Sr$_3$Si$_2$As$_4$ (C2/c); DFT (PBEsol); conventional cell volume: 950.5 Å³; number of atoms in the cell: 36
RuMoNb$_2$Ta$_2$N$_6$ (P-6); SevenNet-0 (machine-learned potential); conventional cell volume: 136.8 Å³; number of formula units Z: 1
CdZnHgSe$_3$ (Cc); DFT-LDA; conventional cell volume: 627.0 Å³; number of formula units Z: 4
SnTiPb$_2$O$_6$ (P4/mmm); DFT (PBE); conventional cell volume: 132.3 Å³; number of atoms in the cell: 10